Calculated properties

monoclinic SbNS$_2$Cl$_8$ (P2$_1$/c) by r2SCAN+rVV10 => electron occupation of the 3p subshell per sulfur atom 3.0, centroid of the occupied S 3p PDOS (E$_{VBM}$ = 0) -4.30 eV, electron occupation of the 3p subshell per chlorine atom 5.3, centroid of the occupied Cl 3p PDOS (E$_{VBM}$ = 0) -1.79 eV
tetragonal Ti$_2$Fe$_2$CoRhAl$_2$ (P$\bar{4}$m2) by DFT-r2SCAN => electron occupation of the 4d subshell per rhodium atom 8.3, centroid of the occupied Rh 4d PDOS (E$_{VBM}$ = 0) -3.60 eV, electron occupation of the 3p subshell per aluminum atom 2.5, centroid of the occupied Al 3p PDOS (E$_{VBM}$ = 0) -3.42 eV
triclinic KBi$_2$Cl$_7$ (P$\bar{1}$) by r2SCAN+rVV10 => electron occupation of the 3p subshell per potassium atom 6.0, centroid of the occupied K 3p PDOS (E$_{VBM}$ = 0) -11.41 eV, electron occupation of the 6s subshell per bismuth atom 2.0, centroid of the occupied Bi 6s PDOS (E$_{VBM}$ = 0) -8.68 eV, electron occupation of the 6p subshell per bismuth atom 1.8, electron occupation of the 3p subshell per chlorine atom 5.5
orthorhombic HfCuZnSn (Pmmm) by DFT-r2SCAN => electron occupation of the 5d subshell per hafnium atom 3.6, mean energy of the filled hafnium 5d states measured from the Fermi level -2.38 eV, electron occupation of the 3d subshell per copper atom 9.7, mean energy of the filled copper 3d states measured from the Fermi level -3.09 eV, electron occupation of the 3d subshell per zinc atom 9.9, mean energy of the filled zinc 3d states measured from the Fermi level -7.59 eV
tetragonal In$_2$Ga$_2$Ge (P4/mbm) by DFT-r2SCAN => electron occupation of the 5s subshell per indium atom 1.3, mean energy of the filled indium 5s states measured from the Fermi level -4.10 eV, electron occupation of the 5p subshell per indium atom 1.5, mean energy of the filled indium 5p states measured from the Fermi level -3.93 eV, electron occupation of the 4s subshell per gallium atom 1.2, mean energy of the filled gallium 4s states measured from the Fermi level -5.69 eV
MnRuIrAl (F-43m) by DFT-r2SCAN => electron occupation of the 3p subshell per aluminum atom 2.3, mean energy of the filled aluminum 3p states measured from the Fermi level -4.04 eV
ZrIr (Cmcm) by DFT-r2SCAN => electron occupation of the 4d subshell per zirconium atom 2.9, mean energy of the filled zirconium 4d states measured from the Fermi level -3.10 eV, electron occupation of the 5d subshell per iridium atom 8.0, mean energy of the filled iridium 5d states measured from the Fermi level -3.20 eV
hexagonal HfNi$_2$Zn$_3$ (P6/mmm) by DFT-r2SCAN => electron occupation of the 5d subshell per hafnium atom 3.4, mean energy of the filled hafnium 5d states measured from the Fermi level -2.19 eV, electron occupation of the 3d subshell per nickel atom 9.0, mean energy of the filled nickel 3d states measured from the Fermi level -1.88 eV, electron occupation of the 3d subshell per zinc atom 10, mean energy of the filled zinc 3d states measured from the Fermi level -7.51 eV
Ni3Sb2Te2 (C2/m) by DFT-r2SCAN => electron occupation of the 5s subshell per tellurium atom 1.9, mean energy of the filled tellurium 5s states measured from the Fermi level -12.12 eV, electron occupation of the 5p subshell per tellurium atom 4.2, mean energy of the filled tellurium 5p states measured from the Fermi level -4.10 eV
tetragonal V$_4$WMo$_4$ (I4/mmm) by DFT-r2SCAN => electron occupation of the 3d subshell per vanadium atom 3.9, mean energy of the filled vanadium 3d states measured from the Fermi level -1.57 eV, electron occupation of the 5d subshell per tungsten atom 5.1, mean energy of the filled tungsten 5d states measured from the Fermi level -2.18 eV, electron occupation of the 4d subshell per molybdenum atom 5.3, mean energy of the filled molybdenum 4d states measured from the Fermi level -2.40 eV
cubic CaCeReH$_6$ (F$\bar{4}$3m) by DFT-r2SCAN => electron occupation of the 1s subshell per hydrogen atom 1.2, centroid of the occupied H 1s PDOS (E$_{VBM}$ = 0) -4.87 eV
orthorhombic RbPd$_2$F$_5$ (Imma) by DFT-r2SCAN => electron occupation of the 4p subshell per rubidium atom 6.0, centroid of the occupied Rb 4p PDOS (E$_{VBM}$ = 0) -9.84 eV, electron occupation of the 4d subshell per palladium atom 8.4, centroid of the occupied Pd 4d PDOS (E$_{VBM}$ = 0) -2.49 eV, electron occupation of the 2p subshell per fluorine atom 5.6, centroid of the occupied F 2p PDOS (E$_{VBM}$ = 0) -4.99 eV
orthorhombic ScPd$_3$Au$_4$ (Immm) by DFT-r2SCAN => electron occupation of the 3d subshell per scandium atom 1.7, mean energy of the filled scandium 3d states measured from the Fermi level -2.97 eV, electron occupation of the 4d subshell per palladium atom 9.4, mean energy of the filled palladium 4d states measured from the Fermi level -2.68 eV, electron occupation of the 5d subshell per gold atom 9.7, mean energy of the filled gold 5d states measured from the Fermi level -4.36 eV
orthorhombic KFe$_2$S$_3$ (Cmcm) by DFT-r2SCAN => electron occupation of the 3p subshell per potassium atom 6.0, centroid of the occupied K 3p PDOS (E$_{VBM}$ = 0) -13.64 eV, electron occupation of the 3d subshell per iron atom 6.4, centroid of the occupied Fe 3d PDOS (E$_{VBM}$ = 0) -3.13 eV, electron occupation of the 3p subshell per sulfur atom 4.8, centroid of the occupied S 3p PDOS (E$_{VBM}$ = 0) -2.95 eV
hexagonal NdPtIn (P$\bar{6}$2m) by DFT-r2SCAN => electron occupation of the 5p subshell per indium atom 2.1, mean energy of the filled indium 5p states measured from the Fermi level -2.59 eV
orthorhombic Fe$_5$Pt$_6$Ga (Immm) by DFT-r2SCAN => electron occupation of the 3d subshell per iron atom 6.5, mean energy of the filled iron 3d states measured from the Fermi level -3.49 eV, electron occupation of the 5d subshell per platinum atom 9.0, mean energy of the filled platinum 5d states measured from the Fermi level -3.95 eV, electron occupation of the 4s subshell per gallium atom 1.3, mean energy of the filled gallium 4s states measured from the Fermi level -7.70 eV
trigonal AcAlIO$_6$ (P312) by DFT-r2SCAN => electron occupation of the 5p subshell per iodine atom 1.8, mean energy of the filled iodine 5p states measured from the Fermi level -7.87 eV, electron occupation of the 2p subshell per oxygen atom 4.8, mean energy of the filled oxygen 2p states measured from the Fermi level -4.30 eV
monoclinic V$_3$SIBr$_6$ (Cm) by r2SCAN+U+rVV10 => electron occupation of the 4p subshell per bromine atom 5.4, centroid of the occupied Br 4p PDOS (E$_{VBM}$ = 0) -2.47 eV
CuMgInF6 (P42nm) by DFT-r2SCAN => electron occupation of the 2p subshell per fluorine atom 5.7, mean energy of the filled fluorine 2p states measured from the Fermi level -6.90 eV
tetragonal Ca$_2$Ni$_3$CuAs$_4$ (P$\bar{4}$m2) by DFT-r2SCAN => electron occupation of the 4p subshell per arsenic atom 4.1, mean energy of the filled arsenic 4p states measured from the Fermi level -3.96 eV
cubic Pd$_3$CdH (Pm$\bar{3}$m) by DFT-r2SCAN => electron occupation of the 4d subshell per palladium atom 9.5, mean energy of the filled palladium 4d states measured from the Fermi level -2.37 eV, electron occupation of the 4d subshell per cadmium atom 10, mean energy of the filled cadmium 4d states measured from the Fermi level -8.56 eV, electron occupation of the 1s subshell per hydrogen atom 1.1, mean energy of the filled hydrogen 1s states measured from the Fermi level -7.07 eV
Zr10In3Sb3 (P-62m) by DFT-r2SCAN => electron occupation of the 5s subshell per antimony atom 1.4, mean energy of the filled antimony 5s states measured from the Fermi level -10.42 eV, electron occupation of the 5p subshell per antimony atom 3.5, mean energy of the filled antimony 5p states measured from the Fermi level -3.73 eV
Sc3FeRu2 (P4/mmm) by DFT-r2SCAN => electron occupation of the 3d subshell per scandium atom 1.9, mean energy of the filled scandium 3d states measured from the Fermi level -1.85 eV, electron occupation of the 3d subshell per iron atom 6.6, mean energy of the filled iron 3d states measured from the Fermi level -2.66 eV, electron occupation of the 4d subshell per ruthenium atom 7.6, mean energy of the filled ruthenium 4d states measured from the Fermi level -1.85 eV
CrMnCo2 (I4/mmm) by DFT-r2SCAN => electron occupation of the 3d subshell per chromium atom 5.1, mean energy of the filled chromium 3d states measured from the Fermi level -2.15 eV, electron occupation of the 3d subshell per manganese atom 5.7, mean energy of the filled manganese 3d states measured from the Fermi level -2.91 eV, electron occupation of the 3d subshell per cobalt atom 7.8, mean energy of the filled cobalt 3d states measured from the Fermi level -2.31 eV